First-principles data

crystal, space group, theory, result
SrIn2O4, Ama2, PET-OMAD-S+D3(BJ) (machine-learned potential), volume of the unit cell (Z = 4) 473.4 Å³
Sr2La2ZnW2O12, R-3, hybrid DFT (HSE06), volume of the conventional unit cell (hexagonal axes) 739.1 Å³; number of formula units Z 3
RbNi4In6, P-6m2, DFT (r2SCAN), volume of the conventional unit cell (11 atoms) 216.6 Å³
TiCo4Ga, F-43m, DFT (PBEsol), unit cell volume 277.9 Å³; number of formula units Z 4
ScInS3, Cmc2_1, DFT (r2SCAN), unit-cell volume 481.0 Å³; number of formula units Z 4; volume per atom 24.05 Å³
Au2AgZn4, R-3m, DFT (PBEsol), "unit cell volume (hexagonal axes, 21 atoms) 341.3 Å³; volume per atom 16.25 Å³"
GeBi2Se2Te2, I-4m2, PET-MAD-S 1.6 (machine-learned potential), cell volume V (14 atoms) 438.3 Å³; volume per atom 31.31 Å³
Tl4F3Br, Pmmm, vdW-DF-cx, unit cell volume 205.8 Å³; number of formula units Z 1
V2ReS6, Cm, HSE06+D3(BJ), unit-cell volume 279.7 Å³; number of formula units Z 2
Ru4Zn2GaGe, P4/mmm, DFT (r2SCAN), volume of the unit cell 107.0 Å³; number of formula units Z 1
Ni2PtH5, I-4m2, DFT (r2SCAN), unit cell volume (16 atoms) 106.7 Å³
Ag2Cd, P6_3/mmc, PET-OMat-S (machine-learned potential), unit cell volume (12 atoms) 242.0 Å³